Calculations on Ba₂W₂N₅ (C2/m, no. 12) with r2SCAN yield a density of states at the Fermi level of 0.12 per eV per atom.
Calculations on La₃GeTe₂ (Immm, no. 71) with r2SCAN+rVV10 yield a density of states at the Fermi level of 0.36 per eV per atom.
Calculations on Ba₂CaZn₃Ge₄ (P-4m2, no. 115) with r2SCAN yield a density of states at the Fermi level of 0.34 per eV per atom.
With r2SCAN, we obtain for monoclinic Cr3Se4 (C2/m) a density of states at the Fermi level of 0.27 per eV per atom.
Calculations on K₂Na₂W₃MoO₁₂ (Amm2, no. 38) with r2SCAN+U yield a density of states at the Fermi level of 0.059 per eV per atom.
Calculations on CaMg₇Cu₅ (Imm2, no. 44) with r2SCAN yield a density of states at the Fermi level of 0.38 per eV per atom.
Calculations on Cu4AuSi (Imma) with r2SCAN yield a density of states at the Fermi level of 0.30 per eV per atom.
With r2SCAN, we obtain for Ta₄WMo₅ (P4/mmm, no. 123) a density of states at the Fermi level of 0.47 per eV per atom.
With r2SCAN, we obtain for Zr₃Ga₄ (Cmcm, no. 63) a density of states at the Fermi level of 0.49 per eV per atom.
With r2SCAN, we obtain for Ca₂Au₃Zn₅ (P-4m2, no. 115) a density of states at the Fermi level of 0.37 per eV per atom.
Calculations on pyrite-type AuSb₂ with r2SCAN yield a density of states at the Fermi level of 0.42 per eV per atom.
With r2SCAN, we obtain for CaYGa₄ (P6/mmm, no. 191) a density of states at the Fermi level of 0.24 per eV per atom.
Calculations on Tl3Cr2UTe6 (C2/m) with r2SCAN+rVV10 yield a density of states at the Fermi level of 0.26 per eV per atom.
Calculations on Co₂CuGa₃ (P4/mmm, no. 123) with r2SCAN yield a density of states at the Fermi level of 0.30 per eV per atom.
With r2SCAN, we obtain for Gd₂Co₃Zn₁₄ (R-3m, no. 166) a density of states at the Fermi level of 0.39 per eV per atom.
Calculations on Y₈P₃SeS₄ (R-3m, no. 166) with r2SCAN yield a density of states at the Fermi level of 0.29 per eV per atom.
With r2SCAN, we obtain for CeCo₂P₂ (I4/mmm, no. 139) a density of states at the Fermi level of 0.20 per eV per atom.
With r2SCAN, we obtain for Ni₂Sb (P4/nmm, no. 129) a density of states at the Fermi level of 0.68 per eV per atom.
With r2SCAN, we obtain for Ta₃Nb₁₃ (Amm2, no. 38) a density of states at the Fermi level of 1.35 per eV per atom.
Calculations on La₈Mg₂In (C2/m, no. 12) with r2SCAN yield a density of states at the Fermi level of 1.04 per eV per atom.
Calculations on UPt₂Si₂ (P4/nmm, no. 129) with r2SCAN yield a density of states at the Fermi level of 0.48 per eV per atom.
Calculations on MnNi₂RhN (P4/mmm, no. 123) with r2SCAN yield a density of states at the Fermi level of 0.69 per eV per atom.
Calculations on V6MoMn5 (Immm) with r2SCAN yield a density of states at the Fermi level of 0.48 per eV per atom.
With r2SCAN, we obtain for Mn₂NiPtSb₂ (R3m, no. 160) a density of states at the Fermi level of 0.31 per eV per atom.
With r2SCAN, we obtain for CuZr₄S₈ (F-43m, no. 216) a density of states at the Fermi level of 0.28 per eV per atom.
With r2SCAN, we obtain for Cu₂NiS₄ (Imma, no. 74) a density of states at the Fermi level of 0.60 per eV per atom.
Calculations on Rh₄Si₃As (Pm, no. 6) with r2SCAN yield a density of states at the Fermi level of 0.19 per eV per atom.
With r2SCAN, we obtain for NiRhIn₂ (P4/mmm, no. 123) a density of states at the Fermi level of 0.50 per eV per atom.
With r2SCAN, we obtain for MgHf2Co2 (P4/mbm) a density of states at the Fermi level of 0.86 per eV per atom.
Calculations on Sr2Ca3Pt4 (P21/c) with r2SCAN yield a density of states at the Fermi level of 0.36 per eV per atom.
Calculations on Sc₂Rh₅B₄ (Fmmm, no. 69) with r2SCAN yield a density of states at the Fermi level of 0.33 per eV per atom.
With r2SCAN, we obtain for LaZn₃ (Cmcm, no. 63) a density of states at the Fermi level of 0.82 per eV per atom.